Simulation summary

## rhombohedral NaLiTa2O6 in No. 146, periodic 1/1 multilayer
DFT-HSE06 results
directional harmonic mean hole mass ⟨1/m_h*⟩⁻¹: 2.435 m0

## rhombohedral NbSe2H in No. 160
rVV10 results
directional harmonic mean hole mass ⟨1/m_h*⟩⁻¹: 1.798 m0
Hill shear modulus: 30.57 GPa
modulus of elasticity (Hill average): 76.82 GPa
elastic stiffness constant C11: 181.1 GPa
elastic stiffness constant C12: 55.11 GPa
elastic stiffness constant C13: 13.97 GPa

## triclinic K2Sb2STe3 in No. 1
mBEEF results
remark: doubtful
directional harmonic mean hole mass ⟨1/m_h*⟩⁻¹: 1.802 m0

## tetragonal In2B3N5 in No. 119, 4 GPa
DFT-PBEsol results
remark: doubtful
directional harmonic mean hole mass ⟨1/m_h*⟩⁻¹: 0.417 m0

## tetragonal Hg2Zn5S7 in No. 119, -3% (001) biaxial strain
DFT-r2SCAN results
directional harmonic mean hole mass ⟨1/m_h*⟩⁻¹: 0.408 m0
strain-induced change in total energy: 9.655 meV per atom
mean biaxial stress (tension positive): -2.502 GPa

## rhombohedral KLi2As in No. 160
DFT-PBEsol results
remark: doubtful: the gap is so narrow that the bands may be inverted
directional harmonic mean hole mass ⟨1/m_h*⟩⁻¹: 0.503 m0

## Sn4SSe7 in P3m1
DFT-r2SCAN results
directional harmonic mean hole mass ⟨1/m_h*⟩⁻¹: 0.555 m0

## monoclinic Cs2HgPo2 in No. 12
AM05 results
directional harmonic mean hole mass ⟨1/m_h*⟩⁻¹: 0.546 m0

## trigonal CaSbAsO6 in No. 149
DFT-r2SCAN results
remark: doubtful: two programs disagree under PBEsol
directional harmonic mean hole mass ⟨1/m_h*⟩⁻¹: 3.573 m0

## cubic gallium tantalate in No. 216
TM results
remark: doubtful
directional harmonic mean hole mass ⟨1/m_h*⟩⁻¹: 3.447 m0

## monoclinic Cs2K2Cd4AsP3 in No. 8
DFT-r2SCAN results
directional harmonic mean hole mass ⟨1/m_h*⟩⁻¹: 0.120 m0
maximum zone-centre phonon frequency ω_max of the modelled cell: 294.6 cm⁻¹
formation energy referenced to the P-3m1 phases of CsKCd2P2 and CsKCd2As2: 2.059 meV per atom

## orthorhombic CsCuCdTe2 in No. 67
DFT-r2SCAN results
directional harmonic mean hole mass ⟨1/m_h*⟩⁻¹: 0.813 m0

## monoclinic Sn2Pb3STe4 in No. 12
DFT-r2SCAN results
directional harmonic mean hole mass ⟨1/m_h*⟩⁻¹: 0.093 m0

## cubic GeHfO3 in No. 221, 6 GPa
DFT-PBEsol results
remark: doubtful
directional harmonic mean hole mass ⟨1/m_h*⟩⁻¹: 1.617 m0

## tetragonal BaMgAsH in No. 129
DFT-PBEsol results
directional harmonic mean hole mass ⟨1/m_h*⟩⁻¹: 0.399 m0
Hill shear modulus: 25.97 GPa
modulus of elasticity (Hill average): 63.60 GPa
elastic stiffness constant C11: 94.88 GPa
elastic stiffness constant C12: 15.01 GPa

## rhombohedral tristrontium aluminate in No. 167
DFT-r2SCAN results
remark: doubtful
directional harmonic mean hole mass ⟨1/m_h*⟩⁻¹: 2.378 m0

## tetragonal silver cadmium iodide in No. 111
DFT-r2SCAN results
directional harmonic mean hole mass ⟨1/m_h*⟩⁻¹: 0.653 m0

## orthorhombic IrAlS in No. 31
DFT-r2SCAN results
directional harmonic mean hole mass ⟨1/m_h*⟩⁻¹: 0.479 m0

## CaAsP2 in P-1
TASK results
directional harmonic mean hole mass ⟨1/m_h*⟩⁻¹: 0.509 m0

## rhombohedral BaB2HfO6 in No. 148
LMBJ results
remark: doubtful
directional harmonic mean hole mass ⟨1/m_h*⟩⁻¹: 3.687 m0

## hexagonal CsSrCO3F in No. 187, -3% (11-20) biaxial strain
DFT-HSE06 results
remark: doubtful
directional harmonic mean hole mass ⟨1/m_h*⟩⁻¹: 2.140 m0

## orthorhombic strontium pyroniobate in No. 36, uniaxially strained by -3% along [100], zero transverse strain
DFT-r2SCAN results
directional harmonic mean hole mass ⟨1/m_h*⟩⁻¹: 2.035 m0
strain-induced change in total energy: 12.93 meV per atom
uniaxial stress (tension positive): -9.588 GPa

## Pb2HFBr2 in P-4m2
DFT-PBEsol results
remark: doubtful: it relaxed to a cell whose proportions differ from the given one's by over 8%
directional harmonic mean hole mass ⟨1/m_h*⟩⁻¹: 0.481 m0

## LuTaS4 in P2/c
DFT-PBEsol results
directional harmonic mean hole mass ⟨1/m_h*⟩⁻¹: 0.393 m0
Hill shear modulus: 30.22 GPa
modulus of elasticity (Hill average): 80.81 GPa
VRH Poisson's ratio: 0.337
longitudinal sound velocity v_l (polycrystalline): 4.330 km s⁻¹